DFT results

Compound; Symmetry; Case; measured; Functional; Remark; Result
LiCuVO4; Imma; -; -; r²SCAN; -; conduction-band effective mass along a 3.7 mₑ
Ba3Ga2N4; Pnna, #52; p-type conduction; -; HSE06 + spin-orbit coupling; -; "Seebeck coefficient S at T = 900 K and doping concentration 1e+18 cm⁻³ 807 μV K⁻¹; Seebeck coefficient S at T = 900 K and doping concentration 1e+19 cm⁻³ 609 μV K⁻¹; Seebeck coefficient S at T = 900 K and doping concentration 1e+20 cm⁻³ 411 μV K⁻¹; Seebeck coefficient S at T = 900 K and doping concentration 1e+21 cm⁻³ 216 μV K⁻¹"
YAgP2Se6; P-31c; -; -; r2SCAN+rVV10; -; m_e* 1.30 mₑ
Fr2TlGaCl6; Fm-3m, #225; -; -; GGA-PBEsol; without LO-TO splitting; maximum zone-center phonon frequency (no LO-TO splitting) 279 cm-1
CuCrZrS4; Cm; -; -; r²SCAN; -; "conduction-band effective mass along b 0.29 mₑ; electron effective mass in a direction tilted 19 degrees from the a axis 1.3 mₑ; effective electron mass at 19° to the ab-plane normal 12 mₑ"
Ti8C3N2; C2/m, #12; -; -; r²SCAN; -; "ε_2^inter(0.5 eV) 47; ε_2^inter(0.75 eV) 37; ε_2^inter(1 eV) 30; ε_2^inter(1.25 eV) 25; ε_2^inter(1.5 eV) 24; ε_2^inter(2 eV) 20"
ScCu2; I4/mmm; -; -; LAK; -; formation energy per atom -0.22 eV per atom
MnFe2Ga3; Cmmm, #65; -; -; r²SCAN; -; mean E_vac for a set of vacancies 1.03 eV
HfNbCAs; P-6m2; -; -; r²SCAN; -; "orbital-resolved DOS at E_F for Hf 5d (eV⁻¹ per Hf atom) 0.19; orbital-resolved DOS at E_F for Nb 4d (eV⁻¹ per Nb atom) 0.50; orbital-resolved DOS at E_F for C 2p (eV⁻¹ per C atom) 0.034; orbital-resolved DOS at E_F for As 4s (eV⁻¹ per As atom) 0.009; orbital-resolved DOS at E_F for As 4p (eV⁻¹ per As atom) 0.046"
hexagonal YAlO3; P63/mmc; -; YAlO3 (perovskite, Pnma): formation enthalpy -1813.4 kJ/mol (298 K); r²SCAN; -; formation energy per atom -3.52 eV per atom
Ca2V3O8; C2/m, #12; +1.5% biaxial strain in the (001) plane; -; GGA-PBEsol; -; magnetic moment 0.23 μ_B/atom
MnPtGa4; R-3m, #166; -; -; r²SCAN; -; formation energy per atom -0.30 eV per atom
Li3Ni3O3F5; Cm, #8; -; -; r2SCAN+U; -; "energy above the hull (EAH) 97 meV/atom; density ρ 4.04 g/cm^3"
GaAl3BAs5; R3m; (11-20) surface, 3.9 Å film; -; HSEsol; -; calculated lowest direct band-gap energy E_dir 2.381 eV
gamma′-Cu3Al; -; single arsenic impurity atom; -; r²SCAN; "it replaces Al; with a chemical potential of -0.69 eV for the replaced atom"; dissolution energy from the elemental solute 0.45 eV
Y3Pd12Bi; P4/mmm; -; -; r²SCAN; -; electronic density of states N(E_F) with SO coupling 0.32 per eV per atom
Rb2In2As3; C2/m, #12; -; -; r2SCAN+rVV10; -; "Rb 4p orbital occupancy per atom 6.0; occupied Rb 4p band center relative to the Fermi level -12.45 eV; In 5s orbital occupancy per atom 1.1; occupied In 5s band center relative to the Fermi level -6.49 eV; In 5p orbital occupancy per atom 1.7; As 4s orbital occupancy per atom 1.6"
Al (100) [Fm-3m]/W (100) [Pm-3n] junction; -; -; -; r2SCAN+rVV10; -; "interfacial work of separation 4.44 J/m^2; shortest interatomic distance across the interface 2.46 Å; Φ(Al) − Φ(W) -0.124 eV"
CsMgKTe2; C2/m; -; -; PET-OMAD-S (machine-learned potential); -; "arithmetic mean of the Voigt and Reuss shear moduli 5.67 GPa; isotropic Young's modulus in the Voigt–Reuss–Hill (VRH) scheme 14.76 GPa; maximum phonon frequency at Γ (simulation cell) 253.0 cm-1; Poisson's ratio ν_H in the Hill approximation 0.302; longitudinal acoustic velocity (polycrystalline average) 2.386 km/s; transverse wave speed c_T in a polycrystalline solid 1.272 km/s"
SrLiSF; P4/nmm, #129; -; -; GGA-PBEsol; -; total (electronic + ionic) dielectric constant 10.6
C8H20Cl4N2Pb; P21/c, #14; S dopant on a Cl site (SCl), site 4e at 0.04 0.69 0.22, in equilibrium with the phases into which the crystal would decompose; -; r2SCAN+rVV10 with HSE06 band edges; "further charges may be stable; By its imaginary polar vibration the perfect crystal would distort at 0 K, and these numbers are for the undistorted form"; "formation energy in the +1 charge state with the Fermi level at the valence band maximum 0.87 eV; formation energy in the 0 charge state with the Fermi level at the valence band maximum 0.70 eV; formation energy in the -1 charge state with the Fermi level at the valence band maximum 2.41 eV"
amorphous AsTeSe (atomic ratio As:Te:Se = 17:30:53); -; -; -; r2SCAN+rVV10; a learned potential made the glass; "density ρ 4.834 g/cm^3; Young's modulus 16.268 GPa; average coordination number 2.226; mean bond length 2.526 Å; formation energy per atom (E_form) 0.051 eV per atom"
Rb2YF5; Pnma, #62; -; -; r²SCAN; -; "zz component of the Rb electric-field-gradient tensor in its principal axis system 3.48 ×10²¹ V/m²; EFG asymmetry parameter η at the Rb site 0.63; magnitude of the Rb quadrupole coupling constant 11.2 MHz; Rb NQR frequency ν_NQR (highest line) 5.99 MHz; zz component of the Y electric-field-gradient tensor in its principal axis system -5.92 ×10²¹ V/m²; EFG asymmetry parameter η at the Y site 0.15"
2H-WS2; -; pair made of an O dopant on a S site and a C dopant on a S site (OS–CS); -; HSE; -; μ_spin(q = -2) 0 μB